Computed values

cesium manganese fluoride (Cs9Mn5F24) (space group I4/mmm); r2SCAN+U; cell volume: 1492 Å³; number of formula units Z: 2; volume per atom: 19.63 Å³